First-principles data

At the DFT (r2SCAN) level, Lu3CdN in Pm-3m shows a D_calc of 10.62 g/cm3, a cohesive energy of the solid of 4.77 eV per atom and a D(EF) of 0.14 per eV per atom.
At the GLLB-SC level, Ge4SeS3 in R3m shows a harmonic average of the effective mass of holes over crystal directions of 0.420 mₑ.
At the r²SCAN+U+rVV10 level, K3Mo2O2Cl8 in Fmmm shows a D_calc of 2.62 g/cm3, an E_hull (compound itself excluded from the hull) of 20 meV per atom and a D(EF) of 0.15 per eV per atom.
According to DFT (r2SCAN), LaAl4 in I4/mmm has a net magnetization of 0.00 μB per atom.